{"compound": "MnAs₂Te₄", "space_group": "No. 12", "method": "r2SCAN+rVV10", "conventional cell volume [Å³]": 794.1, "number of atoms in the cell": 28}
{"compound": "cobaltous oxide", "space_group": "No. 131", "method": "PBE", "conventional cell volume [Å³]": 38.90, "number of atoms in the cell": 4}
{"compound": "Zn5S3Se2", "space_group": "R3m", "method": "PBEsol", "conventional cell volume (hexagonal axes) [Å³]": 614.2, "number of formula units Z": 3}
{"compound": "TaTiWMo5", "space_group": "P42/mmc", "method": "r2SCAN", "conventional cell volume (16 atoms) [Å³]": 254.4}
{"compound": "CsTlSe", "space_group": "No. 129", "method": "PBEsol", "conventional cell volume [Å³]": 221.8, "number of atoms in the cell": 6}
{"compound": "CsKNaSb", "space_group": "No. 160", "method": "BEEF-vdW", "conventional cell volume (hexagonal axes) [Å³]": 518.2, "number of atoms in the cell": 12}
{"compound": "ScAu2Ga", "space_group": "Fm-3m", "method": "PBEsol", "conventional cell volume (16 atoms) [Å³]": 277.1, "volume per atom [Å³]": 17.32}
{"compound": "TaWNbAsP2", "space_group": "Cm", "method": "MACE-MPA-0 (machine-learned potential)", "conventional cell volume (24 atoms) [Å³]": 374.1}
{"compound": "pyrite-type cobalt ditelluride", "method": "PBEsol", "conventional cell volume [Å³]": 238.8, "number of formula units Z": 4}
{"compound": "C₈H₁₀FeO₄", "space_group": "No. 2", "method": "r2SCAN+rVV10", "conventional cell volume [Å³]": 411.7, "number of atoms in the cell": 46}
{"compound": "VW₃O₈", "space_group": "No. 44", "method": "r2SCAN", "conventional cell volume (Z = 2) [Å³]": 260.5}
{"compound": "SrMg2Bi2", "space_group": "P-3m1", "method": "MACE-MPA-0 (machine-learned potential)", "conventional cell volume [Å³]": 162.9, "number of atoms in the cell": 5}
{"compound": "In₃GaP₃Bi", "space_group": "No. 8", "method": "r2SCAN", "conventional cell volume (Z = 2) [Å³]": 431.7}
{"compound": "calcium silicon nitride", "space_group": "No. 122", "method": "r2SCAN", "conventional cell volume [Å³]": 192.3, "number of formula units Z": 4}
{"compound": "HfWO4", "space_group": "P-421m", "method": "r2SCAN", "conventional cell volume (Z = 2) [Å³]": 142.4}
{"compound": "Hf2WNbO8", "space_group": "Cmmm", "method": "LDA", "conventional cell volume [Å³]": 281.3, "number of atoms in the cell": 24}
{"compound": "TaMnFeSn", "space_group": "F-43m", "method": "SCAN", "conventional cell volume (Z = 4) [Å³]": 224.4}
{"compound": "Pb₂SSe", "space_group": "No. 123", "method": "PBEsol", "conventional cell volume [Å³]": 108.4, "number of atoms in the cell": 4}
{"compound": "Mg₆CuIn", "space_group": "No. 139", "method": "r2SCAN", "conventional cell volume (16 atoms) [Å³]": 331.2}
{"compound": "zinc-blende BePo", "space_group": "F-43m", "method": "r2SCAN", "conventional cell volume (Z = 4) [Å³]": 202.2}
{"compound": "LiSr4Si4N8F", "space_group": "P4nc", "method": "r2SCAN", "conventional cell volume [Å³]": 477.7, "number of formula units Z": 2}
{"compound": "TaCo3Al2", "space_group": "P4/mmm", "method": "PET-OMat-S (machine-learned potential)", "conventional cell volume (6 atoms) [Å³]": 74.66}
{"compound": "C₃H₃BrN₂O₃", "space_group": "No. 11", "method": "r2SCAN+rVV10", "conventional cell volume [Å³]": 274.0, "number of formula units Z": 2}
{"compound": "Co10OsB3", "space_group": "Fm-3m", "method": "r2SCAN", "conventional cell volume (112 atoms) [Å³]": 1111}